Al4Se3S2 [C2/m] by anisotropic Eliashberg theory in r²SCAN → Tc (anisotropic Eliashberg, r2SCAN, any SOC correction included) 0.3 K
La5Zn2O2 [Ima2] by anisotropic Eliashberg theory in r²SCAN → Tc (anisotropic Eliashberg, r2SCAN, any SOC correction included) 0.7 K
ZrNbC2 [P4/mmm], spin-orbit: if heavy by anisotropic Eliashberg theory in r²SCAN → Tc (anisotropic Eliashberg, r2SCAN, any SOC correction included) 11.5 K